DFT results

1. Y2PtPd3 (R-3m): MACE-MPA-0 (machine-learned potential) cell volume (hexagonal axes) 346.0 Å³, number of atoms in the cell 18
2. melilite-type Sr₂CdGe₂OS₆: revTPSS cell volume (Z = 2) 584.6 Å³
3. Ni₄InSn₂Sb (#139): DFT-PBEsol cell volume (Z = 2) 277.7 Å³, volume per atom 17.35 Å³
4. ZrNbSiC (#187): DFT-HSE06 cell volume (8 atoms) 117.9 Å³
5. CrRuTe₃ (#6): r²SCAN+rVV10 cell volume 1870 Å³, number of atoms in the cell 80, volume per atom 23.38 Å³
6. Rb₃VO₃Se (#161): r²SCAN+rVV10 cell volume (hexagonal axes) 1178 Å³, number of formula units Z 6
7. B4 MgS: DFT-r2SCAN cell volume (4 atoms) 91.00 Å³
8. Ni3Ag3Sn2 (Pm): MACE-MPA-0 (machine-learned potential) cell volume (8 atoms) 130.2 Å³